{"compound": "orthorhombic perovskite BaTiO3", "system": "terbium-for-barium substitution", "method": "DFT-HSE06", "remark": "By its imaginary polar vibration the perfect crystal would distort at 0 K, and these numbers are for the undistorted form; 4f levels left out", "trap level Et − Ev (+1/0) [eV]": 3.92, "trap depth Ec − Et (+1/0) [eV]": 0.00}
{"compound": "MgSn2O3", "space_group": "Pnma, no. 62", "system": "oxygen vacancy, Wyckoff position 4c at (0.09, 0.25, 0.05)", "method": "r2SCAN with HSE06 band edges", "remark": "further charges may be stable", "trap level Et − Ev (+2/+1) [eV]": 0.32, "trap depth Ec − Et (+2/+1) [eV]": 1.31, "trap level Et − Ev (+1/0) [eV]": 0.55, "trap depth Ec − Et (+1/0) [eV]": 1.07}
{"compound": "ordered MgBr0.5Cl1.5", "space_group": "R-3m, no. 166", "system": "selenium-for-bromine substitution", "method": "DFT-HSE06", "trap level Et − Ev (+3/+1) [eV]": 0.38, "trap depth Ec − Et (+3/+1) [eV]": 6.14, "trap level Et − Ev (+1/0) [eV]": 1.48, "trap depth Ec − Et (+1/0) [eV]": 5.04, "trap level Et − Ev (0/-1) [eV]": 2.61, "trap depth Ec − Et (0/-1) [eV]": 3.91}
{"compound": "ZrP2O7", "space_group": "Pnnm", "system": "interstitial Li", "method": "r2SCAN with HSE06 band edges", "remark": "further charges may be stable; The perfect crystal gains by a distortion that a defect or a carrier set off in another calculation, so it is probably unstable at 0 K, and these numbers are for the undistorted form", "trap level Et − Ev (+1/0) [eV]": 4.63, "trap depth Ec − Et (+1/0) [eV]": 1.44}